Computed values

| crystal | symmetry | method | result |
|---|---|---|---|
| BiF5 | I4/m | r²SCAN+rVV10 | unit cell volume 168.5 Å³; number of atoms in the cell 12 |
| BaSrAgAuO4 | P-1 | DFT (r2SCAN) | unit cell volume (8 atoms) 134.0 Å³; volume per atom 16.75 Å³ |
| Ba2 O4 Pb1 Sr1 | #65 | HISS | cell volume 306.3 Å³; number of atoms in the cell 16; volume per atom 19.14 Å³ |
| Cd3 P2 | #224 | DFT-PBEsol | cell volume V (10 atoms) 232.4 Å³ |
| Cl6 Mn1 Tl1 V1 | #149 | DFT-PBEsol | unit-cell volume (9 atoms) 239.0 Å³ |
| Ge1 Sb4 Si2 | #11 | PET-OMAD-S (machine-learned potential) | conventional cell volume 438.8 Å³; number of formula units Z 2 |
| ZrCuAl2 | P4/mmm | optB88-vdW | volume of the unit cell (4 atoms) 66.36 Å³; volume per atom 16.59 Å³ |
| Al1 La3 O6 | #36 | hybrid DFT (HSE06) | cell volume V 618.8 Å³; number of formula units Z 4 |
| Co1 Ru2 W1 | #123 | rSCAN | volume of the unit cell 52.54 Å³; number of formula units Z 1 |
| Pt4 Si1 Sn3 | #6 | DFT (r2SCAN) | volume of the conventional unit cell 149.0 Å³; number of formula units Z 1 |
| Ta1 W5 | #65 | DFT (r2SCAN) | cell volume V 194.9 Å³; number of atoms in the cell 12 |
| Au4 Cu3 Mn2 | #12 | DFT (r2SCAN) | unit cell volume 269.9 Å³; number of atoms in the cell 18 |